Simulation summary

According to DFT (r2SCAN), a neutral Pd monovacancy in η-Pd2Zr4O (Pd-rich) has a unrelaxed formation energy of 2.79 eV.
According to DFT (r2SCAN), a neutral S monovacancy in zinc-blende CdS (S-rich) has a unrelaxed formation energy of 3.67 eV and a change of net moment of 0.0 μB.
At the DFT (r2SCAN) level, a neutral Rb vacancy in Rb2SnSi3O9 [P63/m] (Rb-rich) shows a unrelaxed formation energy of 5.74 eV.
At the DFT (r2SCAN) level, a neutral Cd monovacancy in Zn3CdSe4 [P-43m, cubic] (Cd-rich) shows a unrelaxed formation energy of 3.95 eV and a change of net moment of 0.0 μB.
At the r²SCAN+U level, a neutral P monovacancy in MnH2CPO6 [C2/m, monoclinic] (P-rich) shows a unrelaxed formation energy of 15.98 eV and a change of net moment of 1 μB.
At the r²SCAN+rVV10 level, a neutral Ta monovacancy in Ta4PdCo2Se12 [C2/m, monoclinic] (under Ta-rich conditions, 4i site with fractional coordinates 0.25, 0, 0.59) shows a unrelaxed formation energy of 5.16 eV.
According to DFT (r2SCAN), a neutral Mg monovacancy in CuMgP [Pnma, orthorhombic] (Mg-rich) has a unrelaxed formation energy of 1.24 eV and a change of net moment of 0.0 μB.
According to DFT (r2SCAN), a neutral Ca vacancy in CaCu3Ti4O12 [Im-3] (Ca-rich) has a unrelaxed formation energy of 9.42 eV and a change of net moment of 2 μB.